Computed values

Bi2 O10 Se3 in C2/c, #15; r2SCAN shifted to the HSE06 gap; energy at which direct absorption first reaches 1 per micrometre 5.12 eV; calculated energy difference ΔE (absorption onset minus band gap) 0.13 eV; energy at which direct absorption first reaches 10 per micrometre 5.48 eV; coefficient of direct absorption for 589 nm light 0.00 per μm; ideal solar conversion efficiency of a 0.5 micron thick PV cell without phonon-assisted absorption 0.0 %
P6̄m2 NbN(101̄0) deposited on Fm3̄m Na₂Te(111), lattice match 2; r2SCAN+rVV10 (remark: this method failed a lab check: work of separation); interfacial work of separation 0.402 J/m^2
K3NaMg2Sn2 in Pm; r²SCAN; E_hull 38 meV atom⁻¹; cohesive energy of the solid 1.91 eV/atom; volumetric mass density 2.38 g/cc; energy of formation including the spin-orbit interaction -0.220 eV/atom
lacunar spinel V₄GaSe₈ in F4̄3m, #216, (001) surface plane, slab thickness = 10.0 Å; HSE (remark: doubtful: it includes the strain energy of another functional's geometry); E_surf -0.1 J/m^2